Computed values

compound  space group  method  remark  result
Cr4AgZnTe8  F-43m  r2SCAN+rVV10  another spin order may be lower  magnetic moment per formula unit 11.50 μB
Mn3Cu2Zn3  Immm  GGA-PBEsol  another spin order may be lower  total spin moment 8.78 μB per formula unit